DFT results

Task: estimate the r²SCAN with HSE06 band edges result for an Al_Hf center in Y4Hf3O12 (P-1) (Wyckoff position 2i (0.49, 0.99, 0.75)) (remark: further charges may be stable).
Answer: photoluminescence linewidth at 300 K for recombination of a conduction-band electron with the defect in charge state 0 0.78 eV

Q: What does r²SCAN with HSE06 band edges give for a Ge_N center in magnesium germanium nitride (I-42d)?
A: The full width at half maximum of the emission band at 300 K for hole capture at charge -1 is 0.46 eV.

Task: estimate the r²SCAN with HSE06 band edges result for a Ce_Ca center in Ca2LaNbO6 (Pc) (on the 2a site, fractional coordinates 0.23, 0.25, 0.75) (remark: further charges may be stable).
Answer: full width at half maximum of the emission band at 300 K for hole capture at charge +1 0.69 eV

Q: What does r²SCAN with HSE06 band edges give for a Sn_Bi center in α-bismuth tetratitanate?
A: The full width at half maximum of the emission band at 300 K for hole capture at charge -1 is 0.59 eV.

Task: estimate the r²SCAN with HSE06 band edges result for a Cl_O center in triclinic silver dimolybdate (Wyckoff position 2i (0.17, 0.05, 0.67)).
Answer: full width at half maximum of the emission band at 300 K for hole capture at charge 0 0.53 eV

Task: estimate the r²SCAN with HSE06 band edges result for Al on Sn's site in Li2CdSnS4 (Pmn21).
Answer: photoluminescence linewidth at 300 K for recombination of a conduction-band electron with the defect in charge state 0 0.57 eV

Q: What does r²SCAN+rVV10 with HSE06 band edges give for a S_Ga center in InGaS3 (Cmc21)?
A: The full width at half maximum of the emission band at 300 K for hole capture at charge -1 is 0.37 eV.

Q: What does DD-RSH-CAM give for S vacancy in 2H-WS2 (P63/mmc)?
A: The full width at half maximum of the emission band at 300 K for hole capture at charge -1 is 0.17 eV.

Q: What does r²SCAN with HSE06 band edges give for an Al_Si center in silicon dioxide (C2221) (remark: further charges may be stable)?
A: The photoluminescence linewidth at 300 K for recombination of a conduction-band electron with the defect in charge state 0 is 0.87 eV.

Q: What does r²SCAN with HSE06 band edges give for a V_Mg center in magnesium orthotellurate (R-3)?
A: The photoluminescence linewidth at 300 K for recombination of a conduction-band electron with the defect in charge state -1 is 0.76 eV.

Task: estimate the r²SCAN+rVV10 with HSE06 band edges result for an Y_Al center in Ba2YAlSe5 (P-1).
Answer: photoluminescence linewidth at 300 K for recombination of a conduction-band electron with the defect in charge state +1 0.48 eV

Q: What does r²SCAN with HSE06 band edges give for a Te_Sb center in RhSbS3 (Pnma) (remark: further charges may be stable)?
A: The full width at half maximum of the emission band at 300 K for hole capture at charge -1 is 0.30 eV.